Calculated properties

Formula; Symmetry; Theory; Remark; Formation energy from the elements [eV/atom]
TbDyO2Se; P3m1; r2SCAN; -; -3.45
AgV3O8; C2/m; r2SCAN; -; -2.16
Co2MgTh; Pmma; r2SCAN; -; -0.02
Au2Na3RbSb2; Pm; r2SCAN+rVV10; -; -0.49
SnCo4; R-3m; LDA; -; 0.47
Sc5Y3; Pmm2; r2SCAN; -; 0.04
PbGa2Y3Ge; Cm; LDA; doubtful: it includes the strain energy of another functional's geometry; -0.70
IrBa4; I41/amd; r2SCAN; -; -0.18
NiPrAs2; P4/nmm; PBEsol; -; -0.91
TiNb2Cr; P4/mmm; PBEsol; -; 0.07
YPSe2S2; P-1; r2SCAN+rVV10; -; -1.10
YCoB2O6; P-31c; r2SCAN+U; -; -2.65
Sn2Pt5La; Immm; r2SCAN; -; -0.67
Ni4PtMn3Fe; Imm2; PBEsol; not the ground state; 0.00
NdNiSb2; P4/nmm; r2SCAN; -; -0.81
Hf3NiCoSi4; Cm; r2SCAN; -; -0.75